Q: What does DFT (r2SCAN) give for ScRuGa3 (No. 221)?
A: The phonon cutoff energy is 36 meV.

Task: estimate the DFT (PBEsol) result for Zr3P (No. 86).
Answer: phonon cutoff energy 42 meV

Q: What does PBEsol+SOC give for ThRh (No. 63)?
A: The phonon cutoff energy is 20 meV.

Task: estimate the DFT (r2SCAN) result for Ti4N5 (I4/m).
Answer: phonon cutoff energy 89 meV

Task: estimate the DFT (r2SCAN) result for LaPd2Ga3 (No. 191).
Answer: phonon cutoff energy 31 meV